Formula & Symmetry & Method & R2SCAN gap without the coupling [eV] \\
\hline
Li2IrCuH6 & P-3m1 & r²SCAN & 1.28 \\
monoclinic In$_2$GaAlTe$_4$ & C2 & r²SCAN & 0.54 \\
monoclinic AgInAl$_4$Se$_8$ & C2 & r²SCAN & 1.24 \\
trigonal PbCdZnF$_6$ & P$\bar{3}$1c & r²SCAN & 4.10 \\